DFT results

Q: What does r2SCAN give for InNaSc2Se4 (P2/m, monoclinic)?
A: The unit cell volume (Z = 1) is 195.5 Å³ and the volume per atom is 24.43 Å³.

Task: estimate the r2SCAN+rVV10 result for half-Heusler RuTeZr.
Answer: volume of the unit cell (Z = 4) 246.8 Å³ and volume per atom 20.57 Å³

Q: What does r2SCAN+U give for AlO4Ti2 (Fd-3m, cubic)?
A: The unit cell volume is 590.8 Å³ and the number of atoms in the cell is 56.

Q: What does r2SCAN+rVV10 give for BaPt2Sb2 (C2/m, monoclinic)?
A: The unit-cell volume (10 atoms) is 251.2 Å³.

Q: What does r2SCAN give for As3Ge4Ru3 (Im-3m, cubic)?
A: The unit-cell volume (Z = 4) is 651.6 Å³.

Task: estimate the HSE06 result for Hf5S6Ti (P-62m, hexagonal).
Answer: cell volume V (Z = 1) 199.9 Å³

Task: estimate the MACE-MPA-0 (machine-learned potential) result for Zr2ZnIn (Fmmm).
Answer: cell volume V 326.5 Å³ and number of formula units Z 4

Task: estimate the PET-OMat-S (machine-learned potential) result for Fe2Gd2Mn (Immm, orthorhombic).
Answer: conventional cell volume 185.6 Å³ and number of formula units Z 2

Task: estimate the r2SCAN+rVV10 result for NO5Ta (Cmcm, orthorhombic).
Answer: cell volume 367.4 Å³, number of formula units Z 4 and volume per atom 13.12 Å³

Q: What does SevenNet-l3i5+D3(BJ) (machine-learned potential) give for Ag2CdSiSe4 (I-42m)?
A: The volume of the unit cell is 405.8 Å³ and the number of atoms in the cell is 16.

Q: What does SOGGA11 give for Mo3W2Ru (P4/mmm)?
A: The unit-cell volume (6 atoms) is 93.24 Å³.

Task: estimate the r2SCAN result for CsP2Re2 (I4/mmm, tetragonal).
Answer: volume of the conventional unit cell 226.3 Å³ and number of atoms in the cell 10

Task: estimate the MACE-MPA-0 (machine-learned potential) result for Y2InGaO6 (P-6m2).
Answer: unit cell volume 137.3 Å³ and number of formula units Z 1

Task: estimate the r2SCAN result for D022 Al3Ta (I4/mmm, tetragonal).
Answer: cell volume V (8 atoms) 125.5 Å³

Task: estimate the r2SCAN result for O4TiW (I-4m2, tetragonal).
Answer: cell volume (Z = 2) 131.1 Å³

Q: What does LDA give for rock-salt YSb (Fm-3m)?
A: The volume of the unit cell (8 atoms) is 223.2 Å³.

Task: estimate the r2SCAN+rVV10 result for Ca2Sb (I4/mmm, tetragonal).
Answer: volume of the conventional unit cell 374.2 Å³ and number of formula units Z 4

Q: What does PBEsol give for AgAlSc4Se8 (P-42m, tetragonal)?
A: The unit-cell volume is 384.9 Å³ and the number of formula units Z is 1.

Q: What does r2SCAN+D4 give for Au3BiSe3 (R3c, rhombohedral)?
A: The conventional cell volume (hexagonal axes, 42 atoms) is 1032 Å³.

Task: estimate the r2SCAN result for As2LiPu (P21/m, monoclinic).
Answer: volume of the unit cell 326.4 Å³ and number of formula units Z 4

Task: estimate the SevenNet-l3i5 (machine-learned potential) result for AgPt (P4/mmm, tetragonal).
Answer: cell volume V 33.60 Å³ and number of atoms in the cell 2

Task: estimate the PBE result for Cd5Co5Sr2 (P-6m2, hexagonal).
Answer: cell volume V (12 atoms) 243.4 Å³

Q: What does PBEsol give for NaS2Tl (I-42d, tetragonal)?
A: The cell volume V is 442.1 Å³, the number of formula units Z is 4 and the volume per atom is 27.63 Å³.

Task: estimate the PBEsol result for O5SbTa (I4mm, tetragonal).
Answer: volume of the unit cell 259.9 Å³ and number of atoms in the cell 14

Q: What does PBEsol give for Ca2O8Pb3 (C2/m, monoclinic)?
A: The unit cell volume is 395.9 Å³ and the number of atoms in the cell is 26.

Q: What does PBEsol give for GeO8SiSn2 (Immm, orthorhombic)?
A: The cell volume is 248.7 Å³, the number of formula units Z is 2 and the volume per atom is 10.36 Å³.

Q: What does r2SCAN give for Nb4ReAl3 (I4/mcm)?
A: The unit cell volume is 529.3 Å³, the number of atoms in the cell is 32 and the volume per atom is 16.54 Å³.

Q: What does HSE06 give for Na2CrOCl5 (Cm)?
A: The cell volume V is 473.8 Å³ and the number of atoms in the cell is 18.

Task: estimate the r2SCAN+U result for MnO7Se2 (R-3, rhombohedral).
Answer: volume of the unit cell (hexagonal axes, 30 atoms) 493.5 Å³

Q: What does PBEsol give for C2Cr4GeZn (P-6m2, hexagonal)?
A: The cell volume V is 86.16 Å³ and the number of atoms in the cell is 8.

Q: What does PBE+D3(BJ) give for NiS8Ta4 (P-3m1, trigonal)?
A: The cell volume (13 atoms) is 222.5 Å³.

Task: estimate the r2SCAN result for Se3SnSr (Pm-3m, cubic).
Answer: cell volume 147.0 Å³ and number of formula units Z 1